DFT results

1. Ca₂MgRh₂ (Immm): HSE06 hybrid DFT computed band gap E_g 0.0 eV
2. Ba₄SeTe₃ (Cmmm), +1.6% biaxial strain in the (001) plane, other dimensions held: revM11 computed band gap E_g 6.8 eV
3. TlNiP₃O₉ (R3): HSE06 hybrid DFT computed band gap E_g 5.9 eV
4. C₁₂H₉N₃O₂S (P-1): HSE06 hybrid DFT computed band gap E_g 3.2 eV
5. Al₂GeSe (I-42d), -2.4% biaxial strain in the (001) plane: HSE06 hybrid DFT computed band gap E_g 1.6 eV
6. C18H13N3O3 (P-1): HSE06 hybrid DFT computed band gap E_g 1.8 eV
7. BSiAsN₄ (R3), on the lattice of BSiPN4: WC computed band gap E_g 4.3 eV
8. KPb2PuBr8 (P2/m): HSE06 hybrid DFT computed band gap E_g 3.3 eV
9. VCoGe (P6₃/mmc), -0.8% biaxial strain in the (0001) plane: vdW-DF3-opt1 computed band gap E_g 0.0 eV
10. K₂TcBr₆ (Fm-3m): r2SCAN+rVV10 computed band gap E_g 1.7 eV